Calculated properties

PET-OMat-S (machine-learned potential) predicts that Ta2MoAl7Co (Cm) has a unit cell volume (Z = 2) of 337.6 Å³.
PET-MAD-S 1.6 (machine-learned potential) predicts that PbCdGeTe4 (I-4) has a volume of the conventional unit cell of 546.5 Å³ and a number of atoms in the cell of 14.
DFT-PBEsol gives cristobalite-type BPO4 (I-4) a volume of the unit cell of 128.3 Å³ and a number of formula units Z of 2.
PET-OMat-S (machine-learned potential) gives Ag2 Co3 Rh1 (Amm2) a volume of the unit cell of 166.1 Å³, a number of formula units Z of 2 and a volume per atom of 13.84 Å³.
DFT (LDA) predicts that Ge1 Pd3 Si2 Ti3 (P-6) has a unit cell volume (9 atoms) of 129.9 Å³.
DFT-HSE06 gives C1 Ir1 V2 (R3m) a unit cell volume (hexagonal axes) of 133.8 Å³, a number of atoms in the cell of 12 and a volume per atom of 11.15 Å³.
PET-MAD-S 1.6+D3(BJ) (machine-learned potential) predicts that As1 I3 (R-3) has a cell volume (hexagonal axes) of 907.7 Å³ and a number of atoms in the cell of 24.
r²SCAN+rVV10 gives Al2 As3 Ga1 (Cmc2<sub>1</sub>) a volume of the conventional unit cell of 543.8 Å³, a number of formula units Z of 4 and a volume per atom of 22.66 Å³.
DFT-r2SCAN predicts that Mg18Hg17BeS36 (C2) has a unit cell volume of 3436 Å³, a number of atoms in the cell of 144 and a volume per atom of 23.86 Å³.
r²SCAN+D3(BJ) predicts that Ga1 In1 S1 Te1 (P-3m1) has a cell volume V of 224.8 Å³ and a number of formula units Z of 2.
DFT-r2SCAN predicts that Ba1 O1 S1 Zn1 (P3m1) has a volume of the conventional unit cell (Z = 1) of 85.72 Å³.
DFT (LDA) predicts that As1 Nb1 Ru1 (F-43m) has a unit cell volume of 201.0 Å³ and a number of formula units Z of 4.
DFT-PBEsol gives Ge (Ia-3) a volume of the unit cell (16 atoms) of 350.8 Å³ and a volume per atom of 21.92 Å³.
DFT-HSE06 predicts that beta-Sr<sub>2</sub>SiO<sub>4</sub> (P2<sub>1</sub>/c) has a unit-cell volume of 393.4 Å³ and a number of formula units Z of 4.
mBEEF gives LiIr2AuO6 (R3) a conventional cell volume (hexagonal axes) of 320.7 Å³, a number of atoms in the cell of 30 and a volume per atom of 10.69 Å³.
PET-MAD-S 1.6 (machine-learned potential) gives Cu2 Pd1 Sc2 (I4/mmm) a unit-cell volume (10 atoms) of 160.7 Å³ and a volume per atom of 16.07 Å³.
PET-OMAD-S (machine-learned potential) predicts that Te1 Ti2 (P6<sub>3</sub>/mmc) has a cell volume (6 atoms) of 116.9 Å³.
DFT-PBEsol predicts that Sb1 Sc2 Te1 (R-3m) has a volume of the unit cell (hexagonal axes) of 294.0 Å³, a number of formula units Z of 3 and a volume per atom of 24.50 Å³.
DFT-r2SCAN predicts that Rb1 S2 Tb1 (R-3m) has a cell volume V (hexagonal axes, 12 atoms) of 331.2 Å³ and a volume per atom of 27.60 Å³.
DFT-PBE predicts that Co2 Ni1 Ru1 Si8 (C2/m) has a cell volume V (Z = 2) of 323.8 Å³.
PET-OMAD-S+D3(BJ) (machine-learned potential) gives In5Sb4Bi (R3m) a conventional cell volume (hexagonal axes) of 1019 Å³ and a number of formula units Z of 3.
r²SCAN+rVV10 gives Ge1 O1 Se1 (P2<sub>1</sub>/c) a unit cell volume (Z = 4) of 260.5 Å³.
DFT-r2SCAN gives Ca1 Cs6 F8 (R-3) a volume of the unit cell (hexagonal axes) of 1088 Å³, a number of atoms in the cell of 45 and a volume per atom of 24.17 Å³.
DFT-r2SCAN gives Ir1 Ru2 (Cmcm) a volume of the unit cell (12 atoms) of 164.6 Å³.